Computed values

zinc-blende SiGe (space group F-43m) | GGA-PBE | unit cell volume 180.2 Å³ | number of atoms in the cell 8
CrMoPt6 intermetallic (space group P-6m2) | HSE (remark: doubtful) | unit cell volume 120.1 Å³ | number of formula units Z 1
Pb2CdSe3 (lead cadmium selenide) (space group P-3m1) | DFT-LDA | unit cell volume 152.0 Å³ | number of atoms in the cell 6
K2PbCr2O8 (potassium lead chromium oxide) (space group R-3m) | r²SCAN | unit cell volume (hexagonal axes) 586.2 Å³ | number of atoms in the cell 39